Calculated properties

Compound, Space group, Method, Result
YCuIn, P-62m, r2SCAN meta-GGA, conventional cell volume 188.3 Å³; number of formula units Z 3
LiNbO3-type ZnSnO3, R3c, r2SCAN meta-GGA, unit cell volume (hexagonal axes) 339.0 Å³; number of formula units Z 6